monoclinic C6H5FN2O4 (space group Pc); r2SCAN+rVV10; field gradient Vzz (F) 29.2 ×10²¹ V/m²; field gradient's asymmetry (F) 0.12
tetragonal CrHf2Pd (space group P4/mmm); r2SCAN + spin-orbit coupling; spin magnetisation 0.18 T
ScAl3(100) on top of PbBr2(001); r2SCAN+rVV10; shortest distance across 2.64 Å; interface dipole -0.13 eV
orthorhombic Au5In (space group Cmmm); DFT (r2SCAN); states at the Fermi level per eV per atom of its element (Au 5d) 0.088; states at the Fermi level per eV per atom of its element (In 5s) 0.14; states at the Fermi level per eV per atom of its element (In 5p) 0.41
ZnAl2O4 spinel (space group Fd-3m); HSE06+D3; isotropic shear modulus 112 GPa; isotropic Young's modulus 287 GPa; isotropic Poisson's ratio 0.283; elastic constant C11 315 GPa; elastic constant C12 174 GPa; elastic constant C13 174 GPa; vs experiment: shear modulus 95.1 GPa (gahnite, Voigt-Reuss-Hill average, Brillouin scattering), Young's modulus 230 GPa (ceramic), C11 295 GPa (spinel, single crystal, 298 K, Brillouin scattering), C12 163 GPa (spinel, single crystal, 298 K, Brillouin scattering)
tetragonal BaCu2F2Se2Sr (space group P4mm); DFT (r2SCAN); field gradient Vzz (Ba) -2.87 ×10²¹ V/m²; field gradient's asymmetry (Ba) 0.00; quadrupole coupling size (Ba) 16.4 MHz; highest NQR line (Ba) 8.20 MHz; field gradient Vzz (Sr) 2.00 ×10²¹ V/m²; field gradient's asymmetry (Sr) 0.00
monoclinic NSnSr3 (space group C2/m); r2SCAN+rVV10 shifted to the HSE06 gap; calculated onset above band gap 0.28 eV; onset of direct absorption at 10 per μm 1.08 eV; direct absorption at 589 nm 48 per μm; efficiency of an ideal solar cell 0.5 μm thick by direct absorption 12.0 %
BaSrAuN (space group Cmcm), at 300 K; r2SCAN+rVV10; lattice thermal conductivity (a) 1.7 W/(m K); lattice thermal conductivity (b) 0.43 W/(m K); lattice thermal conductivity (c) 1.0 W/(m K)
tetragonal Al4CoEu2Si2 (space group I4/mmm); DFT (r2SCAN); shear modulus 52 GPa; Young's modulus 126 GPa
argutite (GeO2), complex formed by oxygen-site fluorine and the germanium vacancy; PBE0 (remark: F_O–v_Ge(+1) can rearrange into a lower defect; the host may rearrange around F_O–v_Ge(+1); F_O–v_Ge can rearrange into a lower defect; v_Ge(0) can rearrange into a lower defect; the host may rearrange around v_Ge(0); v_Ge can rearrange into a lower defect); binding energy (positive if they attract) (F_O(+1) + v_Ge(0) → F_O–v_Ge(+1)) 1.33 eV
rhombohedral As16Ga14TiZn (space group R3m); DFT (r2SCAN); magnetic moment 0.00 μB per atom
orthorhombic GaS4Y6 (space group Cmcm); DFT (r2SCAN); electrons per atom (filled shells, S 3p) 4.6; band centre from the Fermi level (filled shells, S 3p) -5.40 eV
trigonal Al4As5B2P (space group P3m1); hybrid DFT (HSE06); formation energy -0.28 eV per atom
tetragonal GeRu3Ta2 (space group P4/mmm); DFT (r2SCAN); electrons per atom (filled shells, Ta 5d) 3.8; band centre from the Fermi level (filled shells, Ta 5d) -3.35 eV; electrons per atom (filled shells, Ru 4d) 7.4; band centre from the Fermi level (filled shells, Ru 4d) -3.25 eV; electrons per atom (filled shells, Ge 4s) 1.3; band centre from the Fermi level (filled shells, Ge 4s) -10.31 eV
CdZn3Se4 (space group P-43m), interstitial Se; r2SCAN with HSE06 band edges; unpaired electrons (charge +1) 1; unpaired electrons (charge 0) 0.00
monoclinic Co8Fe2Rh (space group C2/m); DFT (r2SCAN); plasma frequency 5.77 eV; rms Fermi velocity 4.51 ×10⁵ m/s; resistivity times mean free path 9.12 ×10⁻¹⁶ Ω m²; lowest plasma frequency 5.27 eV; highest plasma frequency 6.33 eV; resistivity times mean free path along best axis 7.03 ×10⁻¹⁶ Ω m²
monoclinic Br4GaLa (space group C2/m); hybrid DFT (HSE06); calculated least direct gap 3.33 eV; calculated band gap with spin-orbit coupling 3.18 eV
cubic Cu4InSc (space group F-43m), neutral indium vacancy, under indium-rich conditions; DFT (r2SCAN) (remark: ends as Cu on In's site beside a vacancy of Cu); formation energy 2.26 eV
monoclinic CaMoO3(001) surface (space group P21/c), 2 O termination above Ca; r2SCAN+U; outer atoms move out from slab middle (O) -0.19 Å
monoclinic As4CaHfLa2 (space group P2/m); r2SCAN+rVV10; colour CIELAB (L*) 67; colour CIELAB (a*) 0.00; colour CIELAB (b*) 4; colour CIELAB (C*) 4
rhombohedral Bi3LuO6 (space group R-3), lutetium self-interstitial, in the growth environment that most promotes this defect; r2SCAN with HSE06 band edges (remark: further charges may be stable); formation energy with Fermi level at valence band top (charge +3) -3.05 eV; formation energy with Fermi level at valence band top (charge +1) 1.22 eV
In3AsSe6 (space group P-1), N on Se's site, site 2i at 0.29 0.34 0.86, in the growth that favours it most; r2SCAN+rVV10 with HSE06 band edges (remark: further charges may be stable); formation energy with Fermi level at valence band top (charge +1) 3.47 eV; formation energy with Fermi level at valence band top (charge 0) 3.25 eV; formation energy with Fermi level at valence band top (charge -1) 3.53 eV
tetragonal BBaCuO5Sm (space group P4bm); r2SCAN+U; nearest neighbours (B–O) 1.38 Å; nearest neighbours (Cu–O) 1.93 Å; nearest neighbours (Sm–O) 2.45 Å; nearest neighbours (Ba–O) 2.78 Å
SiSe2(110)/Sb2AsS2(20-1) stack; r2SCAN+rVV10 with HSE06 band edges; valence offset (film less substrate) -1.70 eV; conduction offset (film less substrate) 0.35 eV
Sc6C2SeS3 (space group C2/m); DFT (r2SCAN); elastic constant (C11) 207 GPa; elastic constant (C12) 48.9 GPa; elastic constant (C13) 66.0 GPa; elastic constant (C22) 233 GPa; elastic constant (C23) 70.0 GPa; elastic constant (C33) 202 GPa
rhombohedral Sb2Se2Te (space group R3m); r2SCAN+D3(BJ); lowest optical phonon at the zone centre (negative if imaginary) 45.62 cm⁻¹
monoclinic BaCeNiSe4 (space group P21/m); r2SCAN+rVV10; volume 26.0 Å³ per atom
tetragonal In2La9Mg (space group P4/mmm); DFT (r2SCAN); elastic constant (C11) 56.3 GPa; elastic constant (C12) 21.2 GPa; elastic constant (C13) 22.7 GPa; elastic constant (C33) 57.0 GPa; elastic constant (C44) 24.0 GPa; elastic constant (C66) 24.1 GPa
KPuSe4 (space group P4/nbm); r2SCAN+rVV10; electron mass (in the ab plane) 4.0 m_e
tetragonal HfIr12Sc3 (space group P4/mmm); DFT (r2SCAN); plasma frequency 5.54 eV; rms Fermi velocity 4.05 ×10⁵ m/s; resistivity times mean free path 7.46 ×10⁻¹⁶ Ω m²; lowest plasma frequency 5.00 eV; highest plasma frequency 5.79 eV; resistivity times mean free path along best axis 6.82 ×10⁻¹⁶ Ω m²
corundum-type Mg4Ta2O9 (space group P-3c1); Boltzmann equation in r2SCAN; share of the lattice thermal conductivity that is tunnelling between modes at 300 K by the Boltzmann equation in r2SCAN 6.66 %; ratio of the best direction's lattice thermal conductivity to the worst's at 300 K by the Boltzmann equation in r2SCAN 1.13; lattice thermal conductivity in r2SCAN at 300 K in the worst direction 7.55 W/(m K); mean width of the phonons, as a share of their frequency, at 300 K by the Boltzmann equation in r2SCAN 1.62 %; mean lattice thermal conductivity at 300 K by the Boltzmann equation in r2SCAN 7.87 W/(m K)
CaBiIrO6 (space group P-31c); DFT (r2SCAN); nearest neighbours (Ir–O) 1.92 Å; nearest neighbours (Ca–O) 2.28 Å; nearest neighbours (Bi–O) 2.30 Å